formula, space group, functional, remark, result
Ta2V2Cr7WMo4, I-42m, MACE-MPA-0 (machine-learned potential), -, conventional cell volume 453.6 Å³; number of atoms in the cell 32
TiRhGa, P63/mmc, DFT-PBEsol, -, conventional cell volume (Z = 2) 85.48 Å³
orthorhombic Ni-Pd-Cu compound NiPd14Cu, Amm2, DFT-r2SCAN, -, conventional cell volume (32 atoms) 467.2 Å³; volume per atom 14.60 Å³
rhombohedral Cs2NaSc3F12 (cesium sodium scandium fluoride), R-3m, DFT-r2SCAN, -, "conventional cell volume (hexagonal axes, Z = 3) 973.1 Å³; volume per atom 18.02 Å³"
monoclinic ordered Sn1.5Ge1.5N4, Pm, PET-OMat-S (machine-learned potential), doubtful: the cell isn't fully relaxed, conventional cell volume 204.6 Å³; number of atoms in the cell 14; volume per atom 14.62 Å³
Pb3Sn3S4Se2, C2/m, DFT-r2SCAN, -, conventional cell volume 637.4 Å³; number of atoms in the cell 24
B1 PbSe, -, DFT-HSE06, -, conventional cell volume 234.6 Å³; number of formula units Z 4
rhombohedral CsNa2InCl6 (cesium sodium indium chloride), R3, DFT-PBEsol, -, "conventional cell volume (hexagonal axes, Z = 3) 850.5 Å³"
monoclinic PS2, C2/m, rVV10, -, conventional cell volume 242.0 Å³; number of formula units Z 4
trigonal HfNbV2N4 (hafnium niobium vanadium nitride), P3m1, DFT (LDA), -, conventional cell volume 76.29 Å³; number of atoms in the cell 8; volume per atom 9.537 Å³
MnFe6Pt, Pmm2, MACE-MPA-0 (machine-learned potential), -, conventional cell volume 100.2 Å³; number of atoms in the cell 8
CeSi, Pnma, r²SCAN+rVV10, -, conventional cell volume 193.0 Å³; number of formula units Z 4
cubic CsRbAuInCl6, F-43m, PBE+D3(BJ), -, conventional cell volume (Z = 4) 1144 Å³; volume per atom 28.59 Å³
tetragonal YScInN3 (yttrium scandium indium nitride), I4mm, DFT-PBE, -, conventional cell volume 158.7 Å³; number of formula units Z 2
RbAlBiH, P3m1, DFT-PBEsol, -, conventional cell volume (4 atoms) 109.9 Å³
tetragonal RbMg4As3 (rubidium magnesium arsenide), P4/mmm, SevenNet-0 (machine-learned potential), -, conventional cell volume (Z = 1) 212.7 Å³; volume per atom 26.59 Å³
In2Ga4PSb5, P3m1, HISS, -, conventional cell volume (Z = 1) 344.7 Å³
rhombohedral Ag2NbAsO6, R32, DFT-PBEsol, -, conventional cell volume (hexagonal axes) 412.6 Å³; number of atoms in the cell 30
cubic Cs2TlBiBr6 (cesium thallium bismuth bromide), Fm-3m, SevenNet-l3i5 (machine-learned potential), -, conventional cell volume (Z = 4) 1773 Å³
CuFeO2, R-3m, r²SCAN+U, -, "conventional cell volume (hexagonal axes, 24 atoms) 275.3 Å³"
monoclinic CdHg4ZnTe6 (cadmium mercury zinc telluride), Cm, DFT-r2SCAN, -, conventional cell volume 820.1 Å³; number of formula units Z 2; volume per atom 34.17 Å³
orthorhombic Ni-Ru-Al compound NiRu5Al6, Immm, DFT-r2SCAN, -, conventional cell volume 313.0 Å³; number of formula units Z 2
Au(NO2)(NO3)4, P21/c, r²SCAN+rVV10, -, conventional cell volume (Z = 2) 486.4 Å³
Ni4SeTe3, R3m, DFT-PBEsol, -, conventional cell volume (hexagonal axes) 502.4 Å³; number of formula units Z 3
tetragonal AuInTe2 (gold indium telluride), I-42d, B3LYP, -, conventional cell volume (Z = 4) 566.4 Å³; volume per atom 35.40 Å³
Sc2CoSi2, C2/m, DFT-r2SCAN, -, conventional cell volume (Z = 4) 321.0 Å³
NaCl-type NaI, -, rev-vdW-DF2, -, conventional cell volume 267.3 Å³; number of atoms in the cell 8
HfZrN2, P-3m1, MACE-MPA-0 (machine-learned potential), -, conventional cell volume 49.20 Å³; number of atoms in the cell 4
monoclinic ordered Ge1.5Sn0.5SiN4, Pm, PET-OMat-S (machine-learned potential), -, conventional cell volume 176.9 Å³; number of atoms in the cell 14
trigonal Ca2Th4P5 (calcium thorium phosphide), P-3m1, DFT-PBEsol, -, conventional cell volume (Z = 1) 291.3 Å³; volume per atom 26.48 Å³
monoclinic Sm-Ru-Sn compound Sm2Ru2Sn, C2/c, DFT-r2SCAN, -, conventional cell volume (Z = 4) 446.2 Å³
rhombohedral ordered GaP0.625As0.25Sb0.125, R3m, PW91, -, "conventional cell volume (hexagonal axes, 48 atoms) 1106 Å³"